Simulation summary

Q: What does DFT-r2SCAN give for Ca4In2N (I41/amd)?
A: The phonon-limited resistivity at 300 K is 41.0 μΩ cm.

Task: estimate the r2SCAN+rVV10 result for Ba13Sn8Si6P22 (I-42m).
Answer: distance to the next valence band 0.00 eV

Q: What does r2SCAN+rVV10 with HSE06 band edges give for Zn on Mg's site in Mg4ZnSe5 (R3m) (site 3a at 0 0 0.4, in the growth that favours it most)?
A: The formation energy with Fermi level at valence band top (charge +2) is 0.93 eV and the formation energy with Fermi level at valence band top (charge 0) is 0.02 eV.

Q: What does DFT-r2SCAN give for Ti3Fe4P4 (Immm)?
A: The mean Bader charge (Ti) is 1.46 e, the mean Bader charge (Fe) is 0.07 e and the mean Bader charge (P) is -1.16 e.

Task: estimate the r2SCAN+rVV10 result for the tetragonal CoSn2(101)/β-W(100) interface.
Answer: work of separation 3.42 J/m², shortest distance across 2.51 Å and contact potential -0.75 eV

Task: estimate the DFT-HSE06 result for C on As's site in AgGa3As2Se2 (P-4m2).
Answer: transition level above valence band (0/-1) 0.05 eV and transition level below conduction band (0/-1) 0.89 eV

Q: What does DFT-HSE06 give for Li2HgSnSe4 (I-42m)?
A: The calculated least direct gap is 1.78 eV, the calculated band gap with spin-orbit coupling is 1.64 eV and the calculated least direct gap with spin-orbit coupling is 1.64 eV.
Experimentally, Li2HgSnSe4 (Pmn21) has a band gap of 1.93 eV (single crystal).

Q: What does DFT-r2SCAN give for orthorhombic magnesium silicon nitride?
A: The largest Pockels coefficient is 1.28 pm/V, the largest n3r is 10.8 pm/V and the largest n3r over the permittivity along the field is 1.16 pm/V.